First-principles data

mBEEF gives CuNi<sub>2</sub>InSb (P3m1) a density of electronic states g(E) within roughly 0.2 eV on either side of the Fermi level of 0.341 states/eV per atom.
DFT-HSE06 predicts that Te on Bi's site in Hf2RuPdBi2 (I-42d) (remark: further charges may be stable) has a charge-state transition level (1+/0) referenced to the VBM of 0.55 eV and a charge-state transition level (1+/0) under the CBM of 0.00 eV.
DFT-r2SCAN gives Ta3V (Pm) (no spin) a D<sub>calc</sub> of 14.38 g/cc, a cohesive energy of 7.16 eV atom⁻¹ and a DOS(E<sub>F</sub>) of 0.777 per eV per atom.
DFT-r2SCAN gives VPd<sub>2</sub>Ag (P4/mmm) a stiffness coefficient c<sub>11</sub> of 243 GPa, a stiffness coefficient c<sub>12</sub> of 64.9 GPa, a stiffness coefficient c<sub>13</sub> of 124 GPa, a stiffness coefficient c<sub>33</sub> of 195 GPa, a stiffness coefficient c<sub>44</sub> of 72.7 GPa and a stiffness coefficient c<sub>66</sub> of 24.3 GPa.
DFT-r2SCAN predicts that KSb<sub>2</sub>(PO<sub>4</sub>)(SO<sub>4</sub>)<sub>2</sub>(010) (P-1) (outermost layer a half layer of O, subsurface a half layer of O and OS, from the bulk band edges) has a surface ionization potential of 7.85 eV.
DFT-r2SCAN predicts that MgRhGa (P-62m) has a L* of 84, a CIE a* of -1, a b* of 8 and a chroma (C*<sub>ab</sub>) of 8.
DFT-r2SCAN predicts that YTiBO<sub>5</sub> (C2/c) (remark: has imaginary modes; without LO-TO splitting) has a top zone-centre optical mode of 968 1/cm.
DFT-r2SCAN gives 312 MAX phase Ti<sub>3</sub>GeC<sub>2</sub> a C 2p PDOS per atom integrated over occupied states of 3.4 and a mean energy of the filled carbon 2p states measured from the Fermi level of -3.56 eV.
DFT-r2SCAN gives Ti<sub>6</sub>CrBi<sub>2</sub> (P-62m) an abs(m<sub>spin</sub>) on Cr (SOC) of 1.83 μ_B.
HSE06 on a learned potential's paths predicts that Cu migration by the interstitial mechanism in La3CuSiSe7 (P63) (charge: 1, path: the easiest) has a migration energy ΔE<sub>m</sub> of 0.26 eV.
DFT-r2SCAN gives tetragonal SmNi2Si2 (No. 139) an Im ε<sub>inter</sub> at ħω = 3 eV of 9.8 and an Im ε<sub>inter</sub> at ħω = 5 eV of 8.1.
r²SCAN+rVV10 gives P6<sub>3</sub>/mmc Hf(0001)/Fm-3m Na<sub>2</sub>S(111) a shortest interfacial contact distance of 2.65 Å and a dipole-induced potential shift at the interface of 3.43 eV.
DFT-r2SCAN gives Fe<sub>2</sub>Zn (I4<sub>1</sub>/amd) a density of states at the Fermi level of 0.42 per eV per atom.
r²SCAN+rVV10 gives Sn<sub>5</sub>S<sub>6</sub>(001) (C2/m) a work function φ of 4.38 eV.
PET-OMAD-S (machine-learned potential) gives Ti4C3Pb (R-3m) a Hill shear modulus of 85.32 GPa, a Hill Young's modulus E<sub>H</sub> of 217.0 GPa, an elastic tensor component C<sub>11</sub> of 326.6 GPa, an elastic tensor component C<sub>12</sub> of 98.36 GPa, an elastic tensor component C<sub>13</sub> of 80.55 GPa and an elastic tensor component C<sub>33</sub> of 263.2 GPa.
DFT-HSE06 gives Ga<sub>3</sub>W<sub>2</sub>Se<sub>7</sub> (P-6) a theoretical VBM–CBM gap of 1.89 eV.